DFT results

| compound | space group | method | result |
|---|---|---|---|
| Rb4PtPdC4 | P-3m1 | PET-OMat-S (machine-learned potential) | cell volume 272.4 Å³; number of formula units Z 1; volume per atom 27.24 Å³ |
| CdSc2In | C2/m | PBEsol | cell volume 171.1 Å³; number of formula units Z 2 |
| Na2CrO3 | Fddd | r2SCAN+U+rVV10 | cell volume (96 atoms) 979.2 Å³ |
| SBr | Aea2, orthorhombic | r2SCAN+D3(BJ) | cell volume 465.4 Å³; number of formula units Z 8; volume per atom 29.09 Å³ |
| SrCa2Zn6 | P6/mmm | r²SCAN | cell volume 203.8 Å³; number of atoms in the cell 9 |
| Na2La4Ge2Te3 | P-3m1, trigonal | r²SCAN | cell volume 355.3 Å³; number of formula units Z 1 |
| GaTaO4 | C2/m, monoclinic | r2SCANh | cell volume (24 atoms) 295.9 Å³ |
| TiCo2Al5 | P2/m, monoclinic | SevenNet-0 (machine-learned potential) | cell volume (8 atoms) 110.7 Å³ |
| Hf2Se | P6_3/mmc, hexagonal | PBEsol | cell volume (6 atoms) 121.7 Å³ |
| cubic BaSnO3 | Pm-3m, cubic | HSE06 | cell volume (5 atoms) 70.00 Å³ |
| LiCl | F-43m, cubic | LDA | cell volume 150.9 Å³; number of formula units Z 4; volume per atom 18.86 Å³ |
| ThCr2Si2-type SrRh2As2 | - | r²SCAN | cell volume 199.4 Å³; number of formula units Z 2 |
| UCu2As2 | P-3m1, trigonal | r²SCAN | cell volume (Z = 1) 93.74 Å³ |
| GeF2 | P3_121, trigonal | r2SCAN+rVV10 | cell volume 139.4 Å³; number of atoms in the cell 9 |
| GeSi9 | Imm2 | PET-OMAD-S (machine-learned potential) | cell volume 405.2 Å³; number of formula units Z 2 |
| TaWCoRu5 | Immm | PET-OMat-S (machine-learned potential) | cell volume (16 atoms) 226.8 Å³ |
| CsRbK2Sr4Bi4 | I4mm, tetragonal | r²SCAN | cell volume 1148 Å³; number of formula units Z 2 |
| ZrSi5Ge6 | P3m1, trigonal | PET-OMat-S (machine-learned potential) | cell volume 276.3 Å³; number of atoms in the cell 12; volume per atom 23.02 Å³ |
| Ti3VO8 | Cmmm, orthorhombic | MACE-MPA-0 (machine-learned potential) | cell volume (Z = 2) 255.3 Å³ |
| Cu2CoO4 | Fd-3m, cubic | r2SCAN+U | cell volume 562.2 Å³; number of atoms in the cell 56 |
| In4PAs3 | I-42m, tetragonal | GFN1-xTB (tight binding) | cell volume 442.5 Å³; number of formula units Z 2; volume per atom 27.66 Å³ |
| Mn2Si3O8 | P-1, triclinic | r²SCAN | cell volume (Z = 4) 688.0 Å³; volume per atom 13.23 Å³ |
| PtB | P63/mmc | PBEsol | cell volume (Z = 2) 43.38 Å³ |
| K2AgFeF6 | Fm-3m, cubic | PBEsol | cell volume 622.8 Å³; number of formula units Z 4 |
| H2SeO3 | P1 | rev-vdW-DF2 | cell volume (Z = 2) 131.3 Å³ |
| Cu8HgCd15In7BS32 | P1, triclinic | r2SCANh | cell volume (Z = 1) 1452 Å³ |
| In2PAs | P3m1 | PBE+D3(BJ) | cell volume 327.7 Å³; number of formula units Z 3; volume per atom 27.31 Å³ |
| BeTe | F-43m, cubic | PBEsol | cell volume (Z = 4) 176.3 Å³ |
| NaInSe2 | R-3m | r²SCAN | cell volume (hexagonal axes, Z = 3) 288.3 Å³ |
| CuCrTeO6 | P4_2nm, tetragonal | r2SCAN+U | cell volume (18 atoms) 185.8 Å³ |
| La4Co2Ag5 | P2/m, monoclinic | r²SCAN | cell volume 263.7 Å³; number of formula units Z 1; volume per atom 23.97 Å³ |
| Sc3Ir2Cu | Cmmm, orthorhombic | r²SCAN | cell volume 200.4 Å³; number of formula units Z 2; volume per atom 16.70 Å³ |